First-principles data

With PET-OMat-S (machine-learned potential), we obtain for Ba₂LaRu₃O₉ (P3̄m1) a unit cell volume (15 atoms) of 196.1 Å³.

Calculations on Sr₂Nb₂O₇ (Cmcm) with DFT-r2SCAN yield a unit cell volume (Z = 4) of 615.6 Å³ and a volume per atom of 13.99 Å³.